compound & space group & system & theory & remark & result \\
\hline
Li2FeO3 & Cmc21 & -1% biaxial strain in the (100) plane & PBEsol & doubtful: the gap is so narrow that the bands may be inverted & electron effective mass m* 4.43 m₀ \\
K$_2$Ba$_2$Pt & P6$_3$/mmc & - & r2SCAN & - & density 3.25 g/cm³; decomposition energy ΔE$_d$ (compound minus competing phases) 108 meV atom⁻¹; cohesive energy 2.62 eV/atom; DOS at the Fermi level 0.85 per eV per atom \\